tetragonal AgFe2InTe4 [#121] by r2SCAN+rVV10 => volume per atom 30 Å3/atom